Computed values

NaYZn₂F₈ in #97 by r2SCAN => distance to the next valence band 0.00 eV
Sr5TeSe4 in I4/m, at 300 K by r²SCAN+rVV10 => median free path (heat carriers) 34 nm, median speed (heat carriers) 2.1 km/s, median lifetime (heat carriers) 16 ps
La5Co2Te in I4/mcm by r2SCAN => nearest neighbours (La–Co) 2.77 Å, nearest neighbours (La–Te) 3.47 Å
K₂LiCdCl₅ in #36 by HSE06 => calculated band gap 5.17 eV
LiNbO3-type zinc tin trioxide, +2.25% uniaxial strain along [0001] by r2SCAN => lowest optical phonon at the zone centre (negative if imaginary) 103.8 cm⁻¹, mean electronic relative permittivity 4.351, long-wavelength refractive index (mean over directions) 2.086
ZnIn₆Sn₂ in #12 by r2SCAN => mean Bader basin volume (Zn) 18.5 Å³, mean Bader basin volume (In) 26.1 Å³, mean Bader basin volume (Sn) 27.1 Å³
laihunite (Fe₃Si₂O₈) by r²SCAN + spin-orbit coupling => magnetic anisotropy constant 1.24 MJ/m³, magnetic anisotropy energy 0.37 meV per magnetic atom
Li₅Ni₅Sn₂O₁₂ in #5 by r²SCAN+U => density 5.63 g/cm³, energy above competing phases 16 meV/atom
Si₀.₉₀₆₂₅Sn₀.₀₉₃₇₅/Si₀.₄₀₆₂₅Ge₀.₅₉₃₇₅ interface on Si₀.₅Ge₀.₅(001) by HSE06 + spin-orbit coupling => calculated first layer's gap 0.839 eV, calculated second layer's gap 0.955 eV
NbSn₃S₅Se₃ in #8 by PBEsol => volume 23.9 Å³/atom
Cu₂SiO₄ in #122 by r2SCAN => density of states within about 0.4 eV of the Fermi level 0.378 states/eV per atom, spin polarisation near the Fermi level -81.46 %, largest spin moment on one atom 0.698 μB
Ag₂Al₂S₃Se in #5 by MACE-MPA-0+D3(BJ) (machine-learned potential) => lowest optical phonon at the zone centre (negative if imaginary) 22.98 cm⁻¹
Ta₄InC₂As in #187 by r2SCAN => unscreened plasma energy of free electrons 4.52 eV, least unscreened plasma energy over polarisations 2.73 eV, lowest plasmon 21.00 eV, sunlight absorbed by an opaque piece 45 %, daylight through a 10 nm film 24 %, width of hyperbolic range 0.00 eV
C₂H₆Hg in #14, +3.38% shear strain between [001] and [010] by HSE06+BSE => binding energy of the lowest direct exciton 1.338 eV, energy of the lowest bright exciton 4.540 eV, refractive index at 589 nm with excitons 1.899
Mg2Ag3Zn2 in C2/m by r2SCAN => reflectance (450 nm) 71 %, reflectance (550 nm) 67 %, reflectance (633 nm) 66 %, reflectance (650 nm) 66 %
BaSnMoO6 in P-1, no spin by r2SCAN => density 5.54 g/cm³, cohesive energy 5.48 eV/atom
NaCd₂InTe₄ in #121 by r²SCAN+rVV10 => volume 36.0 Å³/atom
LiLa₄CoO₈ in #65 by r2SCAN => energy of formation -3.14 eV/atom
Na3CePa2Te6 in C2/m by r²SCAN+rVV10 => sizes of spin moments (with spin-orbit coupling, Ce) 1.23 μB, sizes of spin moments (with spin-orbit coupling, Pa) 1.29 μB
Fr₂Ga₃ in #139 by r2SCAN => energy above hull 10 meV/atom, density 6.34 g/cm³, formation energy with spin-orbit coupling -0.162 eV/atom
Nd₂Ni₅B₄ in #12 by r2SCAN => resistivity times mean free path along worst axis 29.0 ×10⁻¹⁶ Ω m²
C₁₂H₈Hg₂I₄N₆ in #2 by r²SCAN+rVV10 => electrons per atom (filled shells, Hg 5d) 10, band centre from the valence band top (filled shells, Hg 5d) -5.96 eV, electrons per atom (filled shells, C 2p) 2.7, band centre from the valence band top (filled shells, C 2p) -5.72 eV, electrons per atom (filled shells, N 2p) 3.3, band centre from the valence band top (filled shells, N 2p) -5.04 eV
RbKF₃ in #74 by HSE06 => calculated least direct gap 2.78 eV
huanghoite-(Ce) (BaCe(CO₃)₂F), (0001) slab, terminated by half a plane of Ba over F by r²SCAN+U => tensile surface stress averaged over directions -0.4 N/m
LuZnBe(PO4)F4 in I-4m2 by r2SCAN => energy of formation -3.11 eV/atom
Ti2MnSi2 in P4/mbm by r2SCAN => plasma frequency 3.13 eV, rms Fermi velocity 3.36 ×10⁵ m/s, resistivity times mean free path 17.4 ×10⁻¹⁶ Ω m², lowest plasma frequency 3.07 eV, highest plasma frequency 3.15 eV, resistivity times mean free path along best axis 17.1 ×10⁻¹⁶ Ω m²
HfV₅W₂ in #139 by r2SCAN => resistivity from phonons at 300 K (in the basal plane) 25.55 μΩ cm, resistivity from phonons at 300 K (along c) 25.02 μΩ cm, electron-phonon coupling constant λ 1.166, electrons' mean free path at 300 K 2.211 nm
Ge₃SeTe₂ (112̄0) in #156, 4.1 Å film by r2SCAN => surface electron affinity 4.04 eV
monoclinic gallia, As_Ga center, site 4i at 0.34 0 0.19 by r²SCAN with HSE06 band edges (remark: further charges may be stable) => transition level above valence band (+2/0) 2.86 eV, transition level below conduction band (+2/0) 1.32 eV
SrC₃ in #194 by r²SCAN+rVV10 => volume 14.1 Å³/atom
Cu4CdZnO8 in P2/c by r²SCAN's bands fitted to HSE06's (with spin-orbit coupling) => band gap of the bands used, in HSE06 with spin-orbit coupling 1.81 eV
CaMn₂Bi₂ (100) in #11, terminated by Ca over 2 Bi by r2SCAN => calculated gap at face 0.17 eV